Simulation summary

Task: estimate the r2SCAN, harmonic result for Ni4SiB (P21/m, monoclinic).
Answer: ratio of the lowest phonon gap's upper edge to its lower (1 if there is no gap) by r2SCAN 1.12, zero-point energy by r2SCAN 50.5 meV per atom, vibrational entropy at 298 K by r2SCAN 139.8 J/(mol K) and harmonic heat capacity per volume at 298 K by r2SCAN 3.59 MJ/(m³·K)